First-principles data

When zinc oxide (F-43m, No. 216) is calculated with DFT-PBEsol, the conventional cell volume is 94.77 Å³, the number of formula units Z is 4 and the volume per atom is 11.85 Å³.

We ran DFT-r2SCAN on ThLiF5 (I4_1/a, No. 88) and found that its conventional cell volume (112 atoms) is 1506 Å³.

We ran DFT-PBE on GaAlIn6S8 (Amm2, No. 38) and found that its conventional cell volume is 874.1 Å³ and its number of formula units Z is 2.

When In2FeLa (Cmmm, No. 65) is calculated with MACE-MPA-0 (machine-learned potential), the conventional cell volume is 406.0 Å³ and the number of formula units Z is 4.

We ran SevenNet-0 (machine-learned potential) on alpha-Ga2O3 (R-3c) and found that its conventional cell volume (hexagonal axes) is 301.6 Å³, its number of formula units Z is 6 and its volume per atom is 10.05 Å³.

When Pa2CaBa3O9 (P-3m1, No. 164) is calculated with DFT-r2SCAN, the conventional cell volume is 258.4 Å³ and the number of formula units Z is 1.

We ran PET-MAD-S 1.6 (machine-learned potential) on ZrW2O8 (C2/c) and found that its conventional cell volume is 561.5 Å³ and its number of atoms in the cell is 44.

When Hg6ZrCa (Fm-3m, No. 225) is calculated with DFT-r2SCAN, the conventional cell volume (Z = 4) is 727.7 Å³.

We ran DFT-r2SCAN on ordered Hg0.5Cd0.25Zn0.25S (I-42m, No. 121) and found that its conventional cell volume (16 atoms) is 385.1 Å³.

We ran rigid-ion Morse (force field) on hexagonal gadolinium oxide (P-3m1, No. 164) and found that its conventional cell volume (Z = 1) is 75.41 Å³.

We ran DFT-r2SCAN on Cu2V2C (R-3m, No. 166) and found that its conventional cell volume (hexagonal axes, Z = 3) is 172.6 Å³ and its volume per atom is 11.51 Å³.

When CoNb3Hf3Sb2 (P-62m, No. 189) is calculated with OFR2, the conventional cell volume is 169.1 Å³ and the number of atoms in the cell is 9.

When Ta2NbRu (P4/mmm) is calculated with DFT-r2SCAN, the conventional cell volume is 67.20 Å³ and the number of formula units Z is 1.

When Tb3Mn6GeSi2 (P63/mmc) is calculated with DFT-PBE, the conventional cell volume is 391.2 Å³ and the number of atoms in the cell is 24.

We ran DFT-r2SCAN on Ni5MgBaP2 (P4/mmm, No. 123) and found that its conventional cell volume (Z = 1) is 139.3 Å³ and its volume per atom is 15.48 Å³.

We ran DFT-HSE06 on SrLi2SiS4 (I-42m, No. 121) and found that its conventional cell volume (16 atoms) is 327.2 Å³.